Computed values

* zinc-blende indium nitride: PET-MAD-S 1.6+D3(BJ) (machine-learned potential) volume of the conventional unit cell (Z = 4) 123.6 Å³, volume per atom 15.45 Å³
* tetragonal LuFe₂B₂C [I4/mmm]: PBEsol volume of the conventional unit cell (12 atoms) 125.5 Å³, volume per atom 10.46 Å³
* orthorhombic Nb₄Ga₃Al [Pmmm]: PBEsol volume of the conventional unit cell 128.8 Å³, number of atoms in the cell 8
* tetragonal Co₂Ni₂Al₃In [I4mm]: PET-OMat-S (machine-learned potential) volume of the conventional unit cell 204.4 Å³, number of atoms in the cell 16
* orthorhombic Mg₃STe₂ [Imm2]: PBEsol volume of the conventional unit cell 351.3 Å³, number of formula units Z 2
* fluorite-type magnesium fluoride: HSE06 volume of the conventional unit cell (Z = 4) 120.1 Å³
* ilmenite-type zinc metagermanate: r2SCAN volume of the conventional unit cell (hexagonal axes, 30 atoms) 295.8 Å³
* hexagonal CuFeP [P6̄2m]: MACE-MPA-0 (machine-learned potential) volume of the conventional unit cell (Z = 3) 105.0 Å³
* tetragonal Ca₂TeSe [P4/mmm]: r2SCAN volume of the conventional unit cell 108.9 Å³, number of atoms in the cell 4
* rhombohedral HfZn₃Ga₃ [R3̄m]: r2SCAN volume of the conventional unit cell (hexagonal axes) 371.7 Å³, number of atoms in the cell 21
* orthorhombic Cd₄S₂SeTe [Amm2]: r2SCAN volume of the conventional unit cell 457.4 Å³, number of formula units Z 2
* orthorhombic Mn₂VOF₅ [Pmn2₁]: r2SCAN+U volume of the conventional unit cell (Z = 2) 224.3 Å³, volume per atom 12.46 Å³
* tetragonal HfPtS₄ [P4̄m2]: PBEsol volume of the conventional unit cell 108.5 Å³, number of atoms in the cell 6
* post-titanite CaGe₂O₅: r2SCAN volume of the conventional unit cell 347.2 Å³, number of atoms in the cell 32
* cubic ZrSeS [F4̄3m]: r2SCAN volume of the conventional unit cell (Z = 16) 1216 Å³
* cubic Sc₆OsSi [Pm3̄]: r2SCAN volume of the conventional unit cell 161.3 Å³, number of atoms in the cell 8